{"formula": "La5S8", "sg": "I-4", "xc": "r2SCAN+rVV10", "unit cell volume (26 atoms) [Å³]": 663.3, "volume per atom [Å³]": 25.51}
{"formula": "Ti5Ir", "sg": "Cmmm", "xc": "PET-OMAD-S (machine-learned potential)", "unit cell volume [Å³]": 188.4, "number of formula units Z": 2}
{"formula": "Ag2SiO3", "sg": "P212121", "xc": "r2SCAN+rVV10", "unit cell volume (Z = 4) [Å³]": 317.0, "volume per atom [Å³]": 13.21}
{"formula": "MoVC2", "sg": "P-3m1", "xc": "PBEsol", "unit cell volume (Z = 1) [Å³]": 38.76, "volume per atom [Å³]": 9.691}
{"formula": "BaTiP2", "sg": "R-3m", "xc": "r2SCAN", "unit cell volume (hexagonal axes, 12 atoms) [Å³]": 273.5}
{"formula": "MgSi2", "sg": "R-3m", "xc": "CHGNet 0.3.0 (machine-learned potential)", "unit cell volume (hexagonal axes, Z = 3) [Å³]": 175.5, "volume per atom [Å³]": 19.50}
{"formula": "TiNbO4", "sg": "Cmmm", "xc": "PBEsol", "unit cell volume (Z = 2) [Å³]": 132.2}
{"formula": "LiPdGa2", "sg": "Fm-3m", "xc": "LDA", "unit cell volume (16 atoms) [Å³]": 219.1, "volume per atom [Å³]": 13.69}
{"formula": "Pd2Pt2In", "sg": "C2/c", "xc": "r2SCAN", "unit cell volume (Z = 4) [Å³]": 318.6, "volume per atom [Å³]": 15.93}
{"formula": "ScGeSbTe4", "sg": "F222", "xc": "PBE", "unit cell volume [Å³]": 878.4, "number of formula units Z": 4, "volume per atom [Å³]": 31.37}
{"formula": "ZnAl", "sg": "R-3m", "xc": "r2SCAN", "unit cell volume (hexagonal axes, Z = 3) [Å³]": 91.67, "volume per atom [Å³]": 15.28}
{"formula": "ScY", "sg": "R-3m", "xc": "PET-OMat-S (machine-learned potential)", "unit cell volume (hexagonal axes) [Å³]": 170.0, "number of formula units Z": 3}
{"formula": "K2PdO2", "sg": "Immm", "xc": "PBE", "unit cell volume (10 atoms) [Å³]": 178.5, "volume per atom [Å³]": 17.85}
{"formula": "CuAgHgSiTe4", "sg": "I-4", "xc": "LDA", "unit cell volume [Å³]": 456.5, "number of atoms in the cell": 16}
{"formula": "LiGaSi2O6 clinopyroxene", "sg": "C2/c", "xc": "r2SCAN", "unit cell volume (40 atoms) [Å³]": 406.4, "volume per atom [Å³]": 10.16}
{"formula": "SnZrSi2O7", "sg": "C2", "xc": "MACE-MPA-0 (machine-learned potential)", "unit cell volume [Å³]": 292.4, "number of atoms in the cell": 22, "volume per atom [Å³]": 13.29}
{"formula": "GaBAsSb", "sg": "R3m", "xc": "SevenNet-l3i5 (machine-learned potential)", "unit cell volume (hexagonal axes, 12 atoms) [Å³]": 249.1}
{"formula": "Cu5Ag", "sg": "P4/mmm", "xc": "r2SCAN", "unit cell volume (Z = 1) [Å³]": 74.70}
{"formula": "Fe5Co3", "sg": "I4/mmm", "xc": "r2SCAN", "unit cell volume (Z = 2) [Å³]": 182.2}
{"formula": "Ir", "xc": "r2SCAN", "unit cell volume [Å³]": 57.18, "number of atoms in the cell": 4}
{"formula": "Ga4P2AsSb", "sg": "P-42m", "xc": "MACE-MPA-0+D3(BJ) (machine-learned potential)", "unit cell volume (8 atoms) [Å³]": 182.1, "volume per atom [Å³]": 22.76}
{"formula": "HfZr2PdNi3As4", "sg": "Pm", "xc": "PBEsol", "unit cell volume (11 atoms) [Å³]": 177.6}
{"formula": "FeSO4", "sg": "I4_1/amd", "xc": "r2SCAN", "unit cell volume [Å³]": 257.8, "number of formula units Z": 4, "volume per atom [Å³]": 10.74}
{"formula": "Cs2Ir8BeAl5Ge2", "sg": "I4/mmm", "xc": "r2SCAN+rVV10", "unit cell volume [Å³]": 631.4, "number of atoms in the cell": 36}
{"formula": "NbRuAs", "sg": "F-43m", "xc": "LDA", "unit cell volume [Å³]": 200.9, "number of formula units Z": 4, "volume per atom [Å³]": 16.74}
{"formula": "GaAlS2Se", "sg": "Cm", "xc": "HSE06", "unit cell volume [Å³]": 233.9, "number of formula units Z": 2, "volume per atom [Å³]": 23.39}
{"formula": "Nb2PdSe6", "sg": "C2/m", "xc": "r2SCAN+rVV10", "unit cell volume [Å³]": 399.8, "number of formula units Z": 2}
{"formula": "rock-salt InTe", "xc": "PBEsol", "unit cell volume (Z = 4) [Å³]": 233.7, "volume per atom [Å³]": 29.21}
{"formula": "RhCu4Al3", "sg": "P3m1", "xc": "MACE-MPA-0 (machine-learned potential)", "unit cell volume (Z = 1) [Å³]": 108.4}
{"formula": "Dy4Cu6S9", "sg": "P-3m1", "xc": "r2SCAN", "unit cell volume [Å³]": 734.2, "number of atoms in the cell": 38}
{"formula": "K2WCl6", "sg": "Fm-3m", "xc": "PET-OMat-S (machine-learned potential)", "unit cell volume [Å³]": 1020, "number of atoms in the cell": 36}
{"formula": "Zn2SiO4-IV", "xc": "HSE06", "unit cell volume [Å³]": 653.5, "number of formula units Z": 8}